DFT results

When O$_{8}$TiV$_{3}$ in Immm, #71 is calculated with PET-OMat-S (machine-learned potential), the unit cell volume is 249.6 Å³, the number of formula units Z is 2 and the volume per atom is 10.40 Å³.
When Br$_{2}$ClLu in C2/m, #12 is calculated with PET-MAD-S 1.6+D3(BJ) (machine-learned potential), the unit-cell volume (16 atoms) is 513.3 Å³ and the volume per atom is 32.08 Å³.
When CdIn$_{4}$P$_{4}$Se in R3m, #160 is calculated with MACE-MPA-0 (machine-learned potential), the unit cell volume (hexagonal axes, 30 atoms) is 816.2 Å³ and the volume per atom is 27.21 Å³.
When Cu$_{3}$MgO$_{4}$ in Amm2, #38 is calculated with PET-OMat-S (machine-learned potential), the unit cell volume is 197.9 Å³ and the number of formula units Z is 2.
When GaAlBP3 in P3m1 is calculated with r2SCAN meta-GGA, the unit cell volume is 104.7 Å³ and the number of formula units Z is 1.
When MoTe$_{4}$W in C2/m, #12 is calculated with rev-vdW-DF2, the conventional cell volume is 609.8 Å³ and the number of atoms in the cell is 24.
We ran PET-OMAD-S (machine-learned potential) on TaAs in P63/mmc and found that its unit cell volume (Z = 2) is 84.94 Å³.
We ran r²SCAN+rVV10 on ZrWSe2Te2 in P3m1 and found that its volume of the conventional unit cell (Z = 1) is 151.5 Å³.
When Ga$_{2}$Mg$_{6}$Sr in P4/mmm, #123 is calculated with r2SCAN meta-GGA, the unit cell volume (9 atoms) is 211.4 Å³.
We ran r2SCAN meta-GGA on IrPb$_{2}$ in Fm$\bar{3}$m, #225 and found that its unit cell volume is 291.9 Å³, its number of formula units Z is 4 and its volume per atom is 24.33 Å³.
When Cl$_{5}$CuLi$_{4}$ in C2/m, #12 is calculated with r2SCAN meta-GGA, the unit cell volume is 359.2 Å³ and the number of atoms in the cell is 20.
When Zn4O3S in I-42m is calculated with HSE06 hybrid DFT, the cell volume is 218.8 Å³ and the number of atoms in the cell is 16.